Calculations on HfTaPb5Te (P4/nmm) with r2SCAN+rVV10 yield a unit-cell volume (16 atoms) of 443.7 Å³.

With DFT (LDA), we obtain for ScBiS2 (C2/c) a unit cell volume of 372.6 Å³ and a number of atoms in the cell of 16.

Calculations on ThIrSi3 (I4mm) with r2SCAN+rVV10 yield a cell volume V (10 atoms) of 175.8 Å³.

With OFR2, we obtain for Li2SrSiO4 (I-42m) a unit cell volume of 176.9 Å³ and a number of atoms in the cell of 16.

Calculations on CTe2 (P42/mnm) with optPBE-vdW yield a volume of the unit cell of 234.4 Å³ and a number of atoms in the cell of 6.

Calculations on Ta5NbC6 (Pmmm) with DFT-PBEsol yield a unit-cell volume (Z = 1) of 131.4 Å³ and a volume per atom of 10.95 Å³.

With DFT (LDA), we obtain for scheelite HfGeO4 a unit cell volume (Z = 4) of 240.2 Å³.

With DFT-r2SCAN, we obtain for NaTlO2 (I41/amd) a unit cell volume (16 atoms) of 214.7 Å³ and a volume per atom of 13.42 Å³.

Calculations on MnSe (R-3m) with DFT-r2SCAN yield a unit cell volume (hexagonal axes, Z = 9) of 356.4 Å³ and a volume per atom of 19.80 Å³.

With DFT-r2SCAN, we obtain for GdAu2 (Fddd) a cell volume (Z = 24) of 1549 Å³ and a volume per atom of 21.52 Å³.

Calculations on Na3LiPu2O6 (C2/m) with r2SCAN+U yield a unit cell volume of 324.5 Å³ and a number of formula units Z of 2.

With DFT-r2SCAN, we obtain for NaLiCrO4 (Cmcm) a unit cell volume of 336.6 Å³ and a number of atoms in the cell of 28.

Calculations on BC8 Si with SCC-DFTB (tight binding) yield a volume of the conventional unit cell of 296.3 Å³ and a number of atoms in the cell of 16.

With DFT-r2SCAN, we obtain for LaPt3S4 (Pm-3n) a cell volume of 305.3 Å³, a number of formula units Z of 2 and a volume per atom of 19.08 Å³.

Calculations on Nb4CN3 (Cm) with MACE-MPA-0 (machine-learned potential) yield a volume of the conventional unit cell (Z = 4) of 354.8 Å³.

Calculations on NaTiON (Pmmn) with DFT-r2SCAN yield a volume of the unit cell of 102.6 Å³ and a number of formula units Z of 2.